Calculated properties

## hexagonal MnCoSi
r²SCAN+SOC results
Co orbital moment for magnetization along the a axis: 0.031 μB

## TaCo4Ge4 (space group #12)
r2SCAN results
formation energy from the elements: 0.0 eV/atom